orthorhombic Al2InAs3 (Cmc2_1) by MACE-MPA-0 (machine-learned potential) -> cell volume 607.1 Å³, number of formula units Z 4
monoclinic SmDy3S6 (P2_1/m) by DFT (r2SCAN) -> cell volume 468.6 Å³, number of formula units Z 2, volume per atom 23.43 Å³
monoclinic CuMnV2Se7 (C2) by DFT-PBEsol -> cell volume V 497.0 Å³, number of formula units Z 2
K2TeO3 (P-3) by DFT (r2SCAN) -> unit cell volume 241.4 Å³, number of formula units Z 2